Computed values

niobium diarsenide (space group C2/m) was studied in SevenNet-l3i5 (machine-learned potential), where its unit cell volume (12 atoms) equals 221.9 Å³.